At the PBEsol+DMFT level, B11 TiAu [P4/nmm, tetragonal] shows a Sommerfeld coefficient of 2.932 mJ/(mol K²).